Computed values

Mg2ZnO3 (space group I4/mmm) was studied in SCAN+rVV10, where its volume of the conventional unit cell equals 111.9 Å³ and its number of formula units Z equals 2.
Within HSE06, Ti6HfTa2In3 (space group Cmmm) is found to have a unit-cell volume of 446.7 Å³, a number of atoms in the cell of 24 and a volume per atom of 18.61 Å³.